DFT results

DFT-PBEsol gives MgCd4Se2Te3 (R3m) a conventional cell volume (hexagonal axes, 30 atoms) of 944.6 Å³.